At the DFT (r2SCAN) level, Ba$_{3}$V$_{2}$O$_{8}$ (R-3m) shows a field gradient Vzz (V) of -0.87 ×10²¹ V/m², a field gradient's asymmetry (V) of 0.00, a quadrupole coupling size (V) of 1.09 MHz and a highest NQR line (V) of 0.234 MHz.
At the r2SCAN+rVV10 level, C$_{16}$H$_{12}$BrN (C2) shows a field gradient Vzz (N) of -7.57 ×10²¹ V/m², a field gradient's asymmetry (N) of 0.23, a quadrupole coupling size (N) of 3.74 MHz, a highest NQR line (N) of 3.02 MHz, a field gradient Vzz (Br) of 74.2 ×10²¹ V/m² and a field gradient's asymmetry (Br) of 0.06.
At the DFT (r2SCAN) level, Cr$_{2}$Pu$_{3}$N$_{6}$ (I4/mmm) shows a field gradient Vzz (Cr) of 6.10 ×10²¹ V/m², a field gradient's asymmetry (Cr) of 0.00, a quadrupole coupling size (Cr) of 22.1 MHz and a highest NQR line (Cr) of 11.1 MHz.
At the DFT (r2SCAN) level, Ca$_{4}$Ag$_{2}$Sn (R-3m) shows a field gradient Vzz (Ag) of -1.46 ×10²¹ V/m², a field gradient's asymmetry (Ag) of 0.00, a field gradient Vzz (Sn) of -0.63 ×10²¹ V/m² and a field gradient's asymmetry (Sn) of 0.00.
At the DFT (r2SCAN) level, Y$_{4}$InSnO (Cmcm) shows a field gradient Vzz (O) of 2.75 ×10²¹ V/m², a field gradient's asymmetry (O) of 0.01, a quadrupole coupling size (O) of 1.70 MHz and a highest NQR line (O) of 0.511 MHz.
At the r2SCAN+U level, CaLaCrTaO$_{6}$ (Pc) shows a field gradient Vzz (Ta) of -13.5 ×10²¹ V/m², a field gradient's asymmetry (Ta) of 0.71, a quadrupole coupling size (Ta) of 1039 MHz and a highest NQR line (Ta) of 211 MHz.
At the DFT (r2SCAN) level, Ta$_{4}$NiB (P4/mcc) shows a field gradient Vzz (Ta) of 11.0 ×10²¹ V/m², a field gradient's asymmetry (Ta) of 0.37, a quadrupole coupling size (Ta) of 846 MHz, a highest NQR line (Ta) of 179 MHz, a field gradient Vzz (Ni) of 1.36 ×10²¹ V/m² and a field gradient's asymmetry (Ni) of 0.00.
At the DFT (r2SCAN) level, YRh$_{4}$O$_{8}$ (R-3m) shows a field gradient Vzz (Y) of -2.37 ×10²¹ V/m² and a field gradient's asymmetry (Y) of 0.00.
At the DFT (r2SCAN) level, FeCo$_{3}$Ga$_{2}$ (P4/mmm) shows a field gradient Vzz (Fe) of 1.61 ×10²¹ V/m², a field gradient's asymmetry (Fe) of 0.00, a field gradient Vzz (Ga) of -0.64 ×10²¹ V/m², a field gradient's asymmetry (Ga) of 0.00, a quadrupole coupling size (Ga) of 2.66 MHz and a highest NQR line (Ga) of 1.33 MHz.
According to DFT (r2SCAN), ScMgRh$_{2}$Ga$_{2}$ (P-3m1) has a field gradient Vzz (Sc) of -0.55 ×10²¹ V/m², a field gradient's asymmetry (Sc) of 0.00, a quadrupole coupling size (Sc) of 2.92 MHz, a highest NQR line (Sc) of 0.627 MHz, a field gradient Vzz (Mg) of 1.36 ×10²¹ V/m² and a field gradient's asymmetry (Mg) of 0.00.
At the DFT (r2SCAN) level, BaLa$_{2}$BeS$_{5}$ (P2$_{1}$/c) shows a field gradient Vzz (Ba) of 4.15 ×10²¹ V/m², a field gradient's asymmetry (Ba) of 0.64, a quadrupole coupling size (Ba) of 23.7 MHz, a highest NQR line (Ba) of 12.6 MHz, a field gradient Vzz (Be) of -0.119 ×10²¹ V/m² and a field gradient's asymmetry (Be) of 0.68.
At the DFT (r2SCAN) level, ScTi$_{2}$V (P4/mmm) shows a field gradient Vzz (Sc) of -2.79 ×10²¹ V/m², a field gradient's asymmetry (Sc) of 0.00, a quadrupole coupling size (Sc) of 14.8 MHz, a highest NQR line (Sc) of 3.18 MHz, a field gradient Vzz (Ti) of 0.13 ×10²¹ V/m² and a field gradient's asymmetry (Ti) of 0.00.